Computed values

## C32H32N2O3 (C2)
r2SCAN+rVV10 results
average net Bader charge per C atom: 0.05 e
average net Bader charge per H atom: 0.14 e
average net Bader charge per O atom: -1.22 e
average net Bader charge per N atom: -1.34 e

## monoclinic V2Se (C2/m)
r2SCAN results
mass density: 6.29 g/cm³

## rhombohedral C21H30AuF6Sb (R3)
r2SCAN+rVV10 results
elastic stiffness constant C11: 25.3 GPa
elastic stiffness constant C12: 11.4 GPa
elastic stiffness constant C13: 9.1 GPa
elastic stiffness constant C33: 20.3 GPa
elastic stiffness constant C44: 1.5 GPa
elastic stiffness constant C14: -0.5 GPa

## monoclinic CoAlGe (P21/m)
r2SCAN results
mass density: 6.10 g/cm³
energy relative to the most stable decomposition products: 165 meV per atom
electronic density of states at the Fermi level N(EF): 0.55 per eV per atom

## rhombohedral La2CoRhO6 (R-3), (11-20) surface, 5.6 Å thick film
HISS results
remark: doubtful: this k-mesh is coarse for a metal
surface electron affinity: 4.2 eV

## Ba3Mn2TaO9 (C2/m)
r2SCAN+U results
effective electron mass in the b direction: 0.83 mₑ
electron effective mass at 23° from the normal to the ab plane: 1.4 mₑ
electron effective mass at 11° from [10−1]: 2.1 mₑ

## TmPS (Pnma)
r2SCAN results
elastic shear modulus: 60.8 GPa
modulus of elasticity: 149 GPa
Poisson's ratio ν: 0.23
mass density: 6.74 g/cm³
bulk modulus B: 91.0 GPa
universal anisotropy: 0.39

## monoclinic Au6In2Bi (C2/m)
r2SCAN results
computed bandgap: 0.0 eV

## LaAu4Ag2 (I4/mmm)
PBEsol results
second-order elastic constant C33: 197.6 GPa
second-order elastic constant C44: 20.70 GPa
Poisson's ratio (Voigt–Reuss–Hill average): 0.390
longitudinal sound velocity vl (polycrystalline): 3.358 km/s
vt (polycrystal): 1.428 km/s
Debye temperature derived from elastic moduli: 178.6 K

## monoclinic Tl3TeBr (C2/m), biaxial ε∥ = +1.5%, (100) plane
PBEsol results
ΔE vs. the undeformed cell: 0.821 meV per atom
average in-plane stress (tensile positive): 0.229 GPa

## orthorhombic Ti2Ni3Ir3 (Pmmm)
r2SCAN results
total spin mag. moment incl. SO coupling: 0.85 μB per formula unit

## In3CrO6 (R-3)
r2SCAN+U results
computed minimum direct energy gap: 1.84 eV

## monoclinic BP4S3Br3 (P21/m)
r2SCAN+rVV10 results
E_hull: 9 meV per atom
crystal binding energy relative to isolated atoms: 3.43 eV per atom
mass density: 2.82 g/cm³

## hexagonal K6PbSe4 (P63mc)
r2SCAN+rVV10 results
net spin moment: 0.0 μ_B/atom

## YMgGaS4 (Imma)
r2SCAN results
Fröhlich coupling constant α for electrons: 0.798
polaron binding energy E_pol (electron): 35 meV
electron-polaron mass m_pol: 0.26 mₑ
valence-band Fröhlich constant: 1.74
hole polaron stabilization energy: 78 meV
mean longitudinal optical phonon energy: 44 meV

## tetragonal Zr2RuRh (P4/mmm)
r2SCAN results
electric field gradient (EFG) Vzz at zirconium nuclei: 0.88 ×10²¹ V/m²
asymmetry parameter of the electric field gradient at Zr: 0.00
unsigned quadrupole coupling constant (QCC) of Zr: 3.73 MHz
highest nuclear quadrupole resonance frequency of zirconium: 1.12 MHz
electric field gradient (EFG) Vzz at ruthenium nuclei: 0.91 ×10²¹ V/m²
asymmetry parameter of the electric field gradient at Ru: 0.00